Computed values

When Br2 Sn2 Te1 [R-3m, rhombohedral] is calculated with r2SCAN, the electron effective mass is 0.28 m_e.
When ordered KMgSb0.5P0.5 [Imma, orthorhombic] is calculated with PBEsol, the electron effective mass is 0.17 m_e.
When Cu2 Se2 Sr1 [I4/mmm, tetragonal] is calculated with PBEsol, the electron effective mass is 0.11 m_e.
We ran rSCAN on Ga3Al2As5 [Imm2] and found that its electron effective mass is 0.09 m_e.
When KLaS2 [R-3m] is calculated with LDA, the electron effective mass is 0.66 m_e.
When 3C-SiC (+1% biaxial strain in the (110) plane) is calculated with PBE (remark: doubtful), the electron effective mass is 0.30 m_e. In experiments on unstrained SiC (zincblende, F-43m), the electron mass is 0.31 m_e.
When Li2ZrN2 [P-3m1] (+1.6% biaxial strain in the (0001) plane, other dimensions held) is calculated with PBEsol, the electron effective mass is 0.79 m_e.
When 3C-GaP is calculated with LDA, the electron effective mass is 0.30 m_e. In the lab, GaP (F-43m) shows an electron mass of 0.35 m_e (zincblende).
When C1 N1 Na1 O1 [R3m, rhombohedral] (-1.5% biaxial strain in the (0001) plane) is calculated with mBJ, the electron effective mass is 0.70 m_e.
When ordered Ge1.5Si1.5N4 [P31c, trigonal] is calculated with PBEsol, the electron effective mass is 0.37 m_e.
When Li2 O1 [Fm-3m, cubic] is calculated with r2SCAN, the electron effective mass is 0.52 m_e.
We ran PBE+D3 on cubic Rb2Se (at 0.5 GPa) and found that its electron effective mass is 0.31 m_e.